Simulation summary

r2SCAN with HSE06 band edges predicts that Ni on Sc's site in Y3ScO6 [Ia-3] has a zero-phonon line for electron capture in charge state 0 of 3.59 eV, a Franck-Condon shift d<sub>FC</sub> for capture of an electron by a center of charge 0 of 1.21 eV, an average vibrational quantum for electron capture by a centre of charge 0 of 59 meV, a lower bound on the HR factor for electron capture at charge 0 of 20.3, a classical electron capture barrier for charge state 0 of 1.17 eV and a peak emission energy E<sub>em</sub> for electron capture at charge 0 (if radiative) of 2.38 eV.
r2SCAN+rVV10 with HSE06 band edges predicts that a selenium vacancy (V<sub>Se</sub>) in AgIn<sub>3</sub>P<sub>2</sub>Se<sub>2</sub> [P-4m2] (remark: further charges may be stable) has a zero-phonon line for electron capture in charge state +2 of 0.52 eV, a Franck-Condon shift d<sub>FC</sub> for capture of an electron by a center of charge +2 of 0.64 eV, an average vibrational quantum for electron capture by a centre of charge +2 of 10 meV, a lower bound on the HR factor for electron capture at charge +2 of 64.1 and a classical electron capture barrier for charge state +2 of 0.01 eV.
r2SCAN with HSE06 band edges gives a zinc self-interstitial (Zn<sub>i</sub>) in Mg<sub>3</sub>ZnO<sub>4</sub> [Pm-3m] (remark: further charges may be stable) a zero-phonon transition energy for hole capture by the q = +1 defect of 3.28 eV, a Franck-Condon shift d<sub>FC</sub> for capture of a hole by a center of charge +1 of 1.05 eV, a mean energy of the phonons coupled to hole capture by a centre of charge +1 of 69 meV, a classical hole capture barrier (q = +1) of 1.19 eV, an emission peak energy for radiative hole capture in charge state +1 of 2.23 eV and an emission linewidth at 300 K for hole capture by the +1 charge state of 0.68 eV.
r2SCAN with HSE06 band edges gives Mo on V's site in brannerite-type MgV2O6 [C2/m] a zero-phonon transition energy for hole capture by the q = 0 defect of 3.28 eV, a Franck-Condon shift d<sub>FC</sub> for capture of a hole by a center of charge 0 of 0.50 eV, a mean energy of the phonons coupled to hole capture by a centre of charge 0 of 73 meV, a Huang–Rhys factor (lower bound) for hole capture in the 0 charge state of 6.8, a classical hole capture barrier (q = 0) of 3.90 eV and an emission peak energy for radiative hole capture in charge state 0 of 2.78 eV.
r2SCAN with HSE06 band edges predicts that Eu on Bi's site in Bi4V2O11 [P-1] (site 2i at 0.25 0.47 0.66) has a zero-phonon transition energy for hole capture by the q = -1 defect of 2.22 eV, a Franck-Condon shift d<sub>FC</sub> for capture of a hole by a center of charge -1 of 0.51 eV, a mean energy of the phonons coupled to hole capture by a centre of charge -1 of 55 meV, a Huang–Rhys factor (lower bound) for hole capture in the -1 charge state of 9.3, a classical hole capture barrier (q = -1) of 1.42 eV and an emission peak energy for radiative hole capture in charge state -1 of 1.71 eV.
r2SCAN with HSE06 band edges predicts that S vacancy in ZrP2S6 [P42/m] (site 4j at 0.18 0.84 0) (remark: From another starting structure this defect rearranged the whole cell, so a lower form exists, its energies are upper limits, and its levels may be wrong) has a zero-phonon line for electron capture in charge state +1 of 2.10 eV, a Franck-Condon shift d<sub>FC</sub> for capture of an electron by a center of charge +1 of 0.71 eV, an average vibrational quantum for electron capture by a centre of charge +1 of 38 meV, a lower bound on the HR factor for electron capture at charge +1 of 18.9, a classical electron capture barrier for charge state +1 of 0.67 eV and a peak emission energy E<sub>em</sub> for electron capture at charge +1 (if radiative) of 1.39 eV.
HSE06 predicts that As on Al's site in Al8SbAs7 [F-43m] (site 16e at 0.13 0.13 0.13) has a zero-phonon transition energy for hole capture by the q = 0 defect of 0.94 eV, a Franck-Condon shift d<sub>FC</sub> for capture of a hole by a center of charge 0 of 0.16 eV, a mean energy of the phonons coupled to hole capture by a centre of charge 0 of 34 meV, a Huang–Rhys factor (lower bound) for hole capture in the 0 charge state of 4.6, a classical hole capture barrier (q = 0) of 0.98 eV and an emission peak energy for radiative hole capture in charge state 0 of 0.78 eV.
r2SCAN+rVV10 with HSE06 band edges predicts that an arsenic vacancy (V<sub>As</sub>) in Ca<sub>8</sub>AsP<sub>3</sub>I<sub>4</sub> [R-3m] (remark: further charges may be stable) has a zero-phonon line for electron capture in charge state +2 of 1.34 eV, a Franck-Condon shift d<sub>FC</sub> for capture of an electron by a center of charge +2 of 0.42 eV, an average vibrational quantum for electron capture by a centre of charge +2 of 24 meV, a lower bound on the HR factor for electron capture at charge +2 of 17.2, a classical electron capture barrier for charge state +2 of 0.51 eV and a peak emission energy E<sub>em</sub> for electron capture at charge +2 (if radiative) of 0.92 eV.
r2SCAN with HSE06 band edges gives a magnesium-on-potassium antisite defect (Mg<sub>K</sub>) in K<sub>2</sub>MgH<sub>4</sub> [I4/mmm] a zero-phonon transition energy for hole capture by the q = 0 defect of 3.32 eV, a Franck-Condon shift d<sub>FC</sub> for capture of a hole by a center of charge 0 of 1.28 eV, an emission peak energy for radiative hole capture in charge state 0 of 2.04 eV and an emission linewidth at 300 K for hole capture by the 0 charge state of 0.79 eV.
r2SCAN+rVV10 with HSE06 band edges gives As on Ga's site in InGa3As4 [P-43m] a zero-phonon transition energy for hole capture by the q = 0 defect of 0.67 eV, a Franck-Condon shift d<sub>FC</sub> for capture of a hole by a center of charge 0 of 0.10 eV, an emission peak energy for radiative hole capture in charge state 0 of 0.57 eV and an emission linewidth at 300 K for hole capture by the 0 charge state of 0.17 eV.
r2SCAN+rVV10 with HSE06 band edges predicts that S vacancy in Ba2SeS [R-3m] (remark: further charges may be stable) has a zero-phonon transition energy for hole capture by the q = +1 defect of 1.53 eV, a Franck-Condon shift d<sub>FC</sub> for capture of a hole by a center of charge +1 of 0.57 eV, a mean energy of the phonons coupled to hole capture by a centre of charge +1 of 16 meV, a Huang–Rhys factor (lower bound) for hole capture in the +1 charge state of 34.8, a classical hole capture barrier (q = +1) of 0.41 eV and an emission peak energy for radiative hole capture in charge state +1 of 0.96 eV.
r2SCAN with HSE06 band edges predicts that Si on Al's site in La2ScAlO6 [P21/c] (remark: further charges may be stable) has a zero-phonon transition energy for hole capture by the q = 0 defect of 5.03 eV, a Franck-Condon shift d<sub>FC</sub> for capture of a hole by a center of charge 0 of 0.85 eV, a mean energy of the phonons coupled to hole capture by a centre of charge 0 of 63 meV, a Huang–Rhys factor (lower bound) for hole capture in the 0 charge state of 13.5, a classical hole capture barrier (q = 0) of 5.17 eV and an emission peak energy for radiative hole capture in charge state 0 of 4.18 eV.